DFT results

With r2SCAN+rVV10, we obtain for YInTe2 (space group R-3m) a compression modulus of 33 GPa. With r2SCAN, we obtain for LaPd3B (space group P4mm) a compression modulus of 142 GPa. With r2SCAN, we obtain for PdPt7 (space group Fm-3m) a compression modulus of 254 GPa. Calculations on SrCaBi6 (space group P4/mmm) with r2SCAN+rVV10 yield a compression modulus of 50 GPa. With r2SCAN, we obtain for Ti3Pd2Zn (space group P4mm) a compression modulus of 146 GPa. Calculations on Al4LaNiPt2 (space group R-3m) with r2SCAN yield a compression modulus of 111 GPa. With r2SCAN, we obtain for barium zirconium borate (BaZr(BO3)2) (space group R-3c) a compression modulus of 98 GPa. With HSE06, we obtain for Na2LaSbTe3S (space group Pm) a compression modulus of 27 GPa. Calculations on CuIr (space group Pm-3m) with LDA yield a compression modulus of 290 GPa. Calculations on Zr4Co2AsP (space group Pm) with r2SCAN yield a compression modulus of 143 GPa. With PBEsol, we obtain for Al4As2GaSb3 (space group I-4m2) a compression modulus of 59 GPa. With PBEsol, we obtain for FePd3Al4 (space group P4/mmm) a compression modulus of 176 GPa. With r2SCAN+rVV10, we obtain for Sr2CdZnO2S2 (space group P3m1) (on the lattice of Ba2CdZnO2S2) a compression modulus of 39 GPa. With r2SCAN, we obtain for manganese gallium nitride (Mn3GaN) (space group Pm-3m) a compression modulus of 109 GPa. With r2SCAN, we obtain for AlCsS2 (space group C2/c) a compression modulus of 31 GPa. With r2SCAN+rVV10, we obtain for α-zinc orthovanadate a compression modulus of 135 GPa. As measured, it has a bulk modulus of 120 GPa (kagome staircase, orthorhombic, XRD under pressure). With PET-MAD-S 1.6 (machine-learned potential), we obtain for LaScSiZr (space group Amm2) (m/n superlattice, m = 1, n = 1) a compression modulus of 61 GPa. With r2SCAN+rVV10, we obtain for CuTa (space group P4/nmm) a compression modulus of 193 GPa. Calculations on Al8Fe2La (space group Pbam) with r2SCAN yield a compression modulus of 96 GPa. Calculations on Al4CaIr (space group Pmma) with r2SCAN yield a compression modulus of 88 GPa. With PET-MAD-S 1.6 (machine-learned potential), we obtain for Al2GaHf8InN4 (space group Imm2) a compression modulus of 140 GPa. With r2SCAN, we obtain for Pd4PtSc5 (space group P4/mmm) a compression modulus of 127 GPa. With r2SCAN, we obtain for KNa8In4 (space group I4/mmm) a compression modulus of 16 GPa. Calculations on VIr2Zn (space group P4/mmm) with PBEsol yield a compression modulus of 253 GPa.